According to HSE06, monoclinic Ca$_3$UO$_4$(CO$_3$)$_2$ (C2/c) has a net magnetic moment of 0.00 μB/formula unit.
At the r2SCAN level, tetragonal AgCuTh$_2$N$_2$Te$_2$ (P$\bar{4}$m2) shows a net moment per formula unit of 0.00 μB.
According to r2SCAN, monoclinic AgVOF$_4$ (P2$_1$/c) has a magnetic moment of 0.00 μB per formula unit.
At the r2SCAN level, tetragonal AgCoNiF$_6$ (P4$_2$nm) shows a magnetic moment per formula unit of 0.00 μB.
At the r2SCAN level, cubic NaCa$_7$ (Im$\bar{3}$m) shows a net moment of 0.00 μB/formula unit.
At the r2SCAN0 level, gamma-Na2BeF4 (Pnma) shows a total magnetic moment of 0.00 μB per formula unit.
At the revTPSS level, rhombohedral ScFeO$_3$ (R$\bar{3}$c) (remark: another spin order may be lower) shows a total magnetic moment of 4.24 μB/formula unit.
At the r2SCAN level, 1T-vanadium diselenide (remark: the magnetic order is undecided) shows a magnetic moment per formula unit of 1.08 μB.
According to r2SCAN, CsSc2PaS4 (P-6m2) (remark: the magnetic order is undecided) has a M$_{tot}$ per f.u. of 1.54 μ_B.
According to HISS, tetragonal CoNi$_3$ (I4/mmm) (remark: doubtful: the run may have ended in a false, metastable or unconverged electronic or spin state) has a magnetic moment of 4.29 μB/formula unit.
At the r2SCAN+rVV10 level, trigonal In$_2$ZrBr$_6$ (P$\bar{3}$) shows a net moment per formula unit of 0.00 μB.
According to PBEsol+SOC, tetragonal TaMnRh$_6$ (P4/mmm) (remark: other calculations of this phase find no net moment) has a total spin moment of 2.82 μB/formula unit.
According to r2SCAN, hexagonal Dy$_3$Ag$_3$Si$_2$Ge (P$\bar{6}$2m) (remark: another spin order may be lower) has a M$_{tot}$ of 14.68 μB per formula unit.
According to r2SCAN+U, rhombohedral FrRa$_2$Ni$_2$F$_9$ (R3m) has a M$_{tot}$ of 0.00 μB per formula unit.
At the PBEsol level, A15 Zr$_3$Au shows a net moment of 0.00 μB/formula unit.
At the r2SCAN level, tetragonal HgTa$_2$O$_6$ (P4$_2$/mnm) shows a M$_{tot}$ per f.u. of 0.00 μ_B.